Computed values

* Na2NbF7 [C2/c]: r²SCAN volume per atom 13 A^3/atom
* YAgSn2S4 [#10]: PET-OMat-S (machine-learned potential) volume per atom 23 A^3/atom
* CaB4O7 [#14]: PBE+D3 volume per atom 10 A^3/atom
* SrRh2 [#227]: r²SCAN volume per atom 19 A^3/atom
* Ta5VRu4 [#123]: r²SCAN volume per atom 16 A^3/atom
* Sn8Sb3 [#166]: r2SCAN+rVV10 volume per atom 28 A^3/atom
* YAu6Sn [C2/m]: r²SCAN volume per atom 19 A^3/atom
* Th4CmO10 [#139]: r²SCAN volume per atom 14 A^3/atom